Simulation summary

Compound; Symmetry; Functional; Result; experiment
C15 Co2Ti; Fd-3m; PBEsol+DMFT; electronic heat capacity coefficient γ 15.099 mJ/(mol K²); -
ScSbO4; P21/c; DFT-r2SCAN; "lowest optical phonon at the zone centre (negative if imaginary) 121.7 cm⁻¹; mean linear thermal expansion coefficient at 300 K 3.437 10⁻⁶/K; mean Grüneisen parameter at 300 K 0.791; heat capacity at constant pressure at 300 K 109.38 J/(mol K); entropy at 298.15 K 97.08 J/(mol K)"; -
B2C2Ca; I4/mcm; PET-OMAD-S (machine-learned potential); "lowest optical phonon at the zone centre (negative if imaginary) 213.2 cm⁻¹; mean linear thermal expansion coefficient at 300 K 6.725 10⁻⁶/K; mean Grüneisen parameter at 300 K 0.999; heat capacity at constant pressure at 300 K 69.60 J/(mol K); entropy at 298.15 K 54.25 J/(mol K)"; -
C3Mo2W; Amm2; PBEsol+DMFT; electronic heat capacity coefficient γ 2.898 mJ/(mol K²); -
Sc6PSe5; C2/m; DFT-r2SCAN; "energy above hull 0.0 meV/atom; cohesive energy 5.20 eV/atom; states at Fermi level 0.48 per eV per atom; unenhanced Sommerfeld coefficient 13.4 mJ/(mol K²); density 4.75 g/cm³"; -
EuSn2Zn2; P21/m; DFT-r2SCAN; "energy above hull 11 meV/atom; cohesive energy 2.73 eV/atom; states at Fermi level 0.19 per eV per atom; unenhanced Sommerfeld coefficient 2.30 mJ/(mol K²); density 7.33 g/cm³; formation energy with spin-orbit coupling -0.399 eV/atom"; -
PTO (PbTiO3); P21/m; DFT-r2SCAN; "isochoric heat capacity (50 K) 26.0 J/(mol K); isochoric heat capacity (100 K) 50.0 J/(mol K); isochoric heat capacity (200 K) 82.0 J/(mol K); isochoric heat capacity (298 K) 98.5 J/(mol K); isochoric heat capacity (600 K) 116.5 J/(mol K); isochoric heat capacity (1000 K) 121.5 J/(mol K)"; PbTiO3 (P4mm): heat capacity = 104.4 J/(mol K) (298 K)
FeIr8Rh2; C2/m; DFT-r2SCAN; "energy above hull 19 meV/atom; cohesive energy 6.64 eV/atom; states at Fermi level 0.95 per eV per atom; unenhanced Sommerfeld coefficient 24.8 mJ/(mol K²); density 19.47 g/cm³; formation energy with spin-orbit coupling -0.051 eV/atom"; -
AsCa2Pd4Sn3; P-4m2; DFT-r2SCAN; "energy above hull 108 meV/atom; cohesive energy 4.00 eV/atom; states at Fermi level 0.46 per eV per atom; unenhanced Sommerfeld coefficient 10.8 mJ/(mol K²); density 7.15 g/cm³; formation energy with spin-orbit coupling -0.676 eV/atom"; -
KO8Ru2Sr; C2/m; DFT-r2SCAN; "energy above hull 68 meV/atom; cohesive energy 4.62 eV/atom; states at Fermi level 0.37 per eV per atom; unenhanced Sommerfeld coefficient 10.6 mJ/(mol K²); density 3.73 g/cm³"; -
Sr2InGe; Amm2; DFT-r2SCAN; "energy above hull 3 meV/atom; cohesive energy 3.12 eV/atom; states at Fermi level 0.28 per eV per atom; unenhanced Sommerfeld coefficient 2.64 mJ/(mol K²); density 4.64 g/cm³"; -
AgCoS2; P63/mmc; DFT-r2SCAN; "isochoric heat capacity (50 K) 22.0 J/(mol K); isochoric heat capacity (100 K) 43.6 J/(mol K); isochoric heat capacity (200 K) 74.8 J/(mol K); isochoric heat capacity (298 K) 86.8 J/(mol K); isochoric heat capacity (600 K) 96.4 J/(mol K); isochoric heat capacity (1000 K) 98.4 J/(mol K)"; -
Mg4GaSn; P4/mmm; DFT-PBEsol; "lowest optical phonon at the zone centre (negative if imaginary) 91.08 cm⁻¹; mean linear thermal expansion coefficient at 300 K 17.71 10⁻⁶/K; mean Grüneisen parameter at 300 K 1.408; heat capacity at constant pressure at 300 K 145.98 J/(mol K); entropy at 298.15 K 203.10 J/(mol K)"; -
AsMnSe; P21/c; DFT-r2SCAN; "energy above hull 175 meV/atom; cohesive energy 3.33 eV/atom; states at Fermi level 0.23 per eV per atom; unenhanced Sommerfeld coefficient 1.62 mJ/(mol K²); density 5.51 g/cm³"; -
NbO-type tungsten mononitride (WN); -; PET-OMAD-S (machine-learned potential); "lowest optical phonon at the zone centre (negative if imaginary) 130.8 cm⁻¹; mean linear thermal expansion coefficient at 300 K 3.671 10⁻⁶/K; mean Grüneisen parameter at 300 K 1.435; heat capacity at constant pressure at 300 K 37.46 J/(mol K); entropy at 298.15 K 41.56 J/(mol K)"; -
KLiS; P4/nmm; DFT-r2SCAN; "vibrational entropy (50 K) 6.9 J/(mol K); vibrational entropy (100 K) 25.8 J/(mol K); vibrational entropy (200 K) 61.2 J/(mol K); vibrational entropy (298 K) 86.7 J/(mol K); vibrational entropy (600 K) 136.5 J/(mol K); vibrational entropy (1000 K) 174.0 J/(mol K)"; -